Simulation summary

formula & symmetry & method & volume per atom [A^3/atom] \\
\hline
Sr6In3Al & P21/m & r²SCAN & 35.7 \\